{"formula": "ZnAs2", "sg": "I4122", "xc": "r2SCAN", "EFG tensor eigenvalue Vzz for Zn [×10²¹ V/m²]": 2.62, "Zn-site field-gradient asymmetry parameter": 0.45, "magnitude of CQ(Zn) [MHz]": 7.72, "highest zero-field quadrupole resonance frequency of the Zn nuclei [MHz]": 2.23, "EFG tensor eigenvalue Vzz for As [×10²¹ V/m²]": -15.0, "As-site field-gradient asymmetry parameter": 0.90}
{"formula": "Hg0.1875Cd0.125Mg0.6875S/Al0.3125Ga0.6875As0.75Sb0.25 on Ge(110)", "xc": "HSE06+SOC", "barrier height for holes going from Hg0.1875Cd0.125Mg0.6875S to Al0.3125Ga0.6875As0.75Sb0.25 [eV]": -2.267, "calculated Eg(Hg0.1875Cd0.125Mg0.6875S) [eV]": 3.000, "calculated Eg(Al0.3125Ga0.6875As0.75Sb0.25) [eV]": 1.265}
{"formula": "B3AlP3As", "sg": "Pmm2", "xc": "PBEsol", "cell volume per atom [Å³ per atom]": 14}
{"formula": "SrLaON", "sg": "Pbcm", "xc": "r2SCAN shifted to the HSE06 gap", "n∞": 2.17, "electronic part of the relative permittivity (εel)": 4.71, "index of refraction n for 589 nm light": 2.33, "birefringence Δn at long wavelengths": 0.086, "optical birefringence at 589 nm": 0.137, "photon energy hν at the 1 per micron onset of direct absorption [eV]": 2.41}
{"formula": "SrSnP2O8", "sg": "C2/m", "xc": "PBEsol", "G_VRH [GPa]": 43.62, "Young's modulus (Voigt–Reuss–Hill average) [GPa]": 108.0, "polycrystalline Poisson's ratio ν (Hill average)": 0.239, "polycrystalline longitudinal elastic wave velocity vl [km s⁻¹]": 5.554, "transverse acoustic velocity vT in polycrystalline form [km s⁻¹]": 3.254}
{"formula": "SnTeSe4", "sg": "C2/m", "xc": "r2SCAN+rVV10", "vibrational free energy at 50 K [meV per atom]": 22, "vibrational free energy at 100 K [meV per atom]": 16, "vibrational free energy at 200 K [meV per atom]": -10, "vibrational free energy at 298 K [meV per atom]": -47, "vibrational free energy at 600 K [meV per atom]": -205, "vibrational free energy at 1000 K [meV per atom]": -474}
{"formula": "Y4PtInGe4", "sg": "C2/m", "xc": "r2SCAN", "spontaneous magnetization [T]": 0.023, "Fermi-level spin polarization [%]": 3}
{"formula": "ZrO2 (111) [Fm-3m]/ZnO (10-10) [P6_3mc]", "xc": "r2SCAN+rVV10 with HSE06 band edges", "barrier height for holes going from ZrO2 to ZnO [eV]": -0.47, "barrier height for electrons going from ZnO to ZrO2 [eV]": 2.00}
{"formula": "Ta4CoSi", "sg": "P4/mcc", "xc": "r2SCAN", "magnitude of CQ(Co) [MHz]": 27.0, "highest zero-field quadrupole resonance frequency of the Co nuclei [MHz]": 5.79, "EFG tensor eigenvalue Vzz for Si [×10²¹ V/m²]": 3.59, "Si-site field-gradient asymmetry parameter": 0.00}
{"formula": "Fe5Pd", "sg": "P4/nmm", "xc": "r2SCAN", "formation energy per atom [eV atom⁻¹]": 0.0}
{"formula": "PtBeSi", "sg": "Pnma", "xc": "r2SCAN", "ε1 at 633 nm": 12, "Im(ε) at 633 nm": 16}
{"formula": "Pt6CdAl", "sg": "P4/mmm", "xc": "HSE06", "density of states N(E) averaged over approximately EF ± 0.2 eV [states/eV per atom]": 0.541}
{"formula": "MgZn2S3", "sg": "Cmc21", "case": "at 300 K", "xc": "r2SCAN", "upper cut-off frequency enclosing 50% of the integrated spectral thermal conductivity κ(ω) for 100 nm grains [cm-1]": 67, "upper cut-off frequency enclosing 90% of the integrated spectral thermal conductivity κ(ω) for 100 nm grains [cm-1]": 143}
{"formula": "C6H8Li2O10S2", "sg": "P-1", "xc": "r2SCAN+rVV10", "convex hull distance ΔE_hull [meV per atom]": 125, "cohesive energy [eV atom⁻¹]": 4.67, "density [g/cm3]": 1.95}
{"formula": "Sr7Ir4O19", "sg": "P-1", "xc": "r2SCAN", "remark": "has imaginary modes", "phonon ω_min (imaginary modes negative) [cm-1]": -27, "upper limit of the phonon spectrum [cm-1]": 781, "highest zone-center longitudinal optical phonon frequency [cm-1]": 777}
{"formula": "Ni2FeS3", "sg": "Pmmn", "xc": "r2SCAN", "bulk modulus K [GPa]": 29}